SrCd2Sb2 in P-3m1, trigonal by DFT (r2SCAN) -> ΔHf -0.7 eV per atom
Li5URh6 in Cmmm by DFT (r2SCAN) -> ΔHf -0.3 eV per atom
CeCrS3 in Pnma, orthorhombic by DFT (r2SCAN) -> ΔHf -1.8 eV per atom
VNb2Mo4 in R3m, rhombohedral by hybrid DFT (HSE06) -> ΔHf 0.3 eV per atom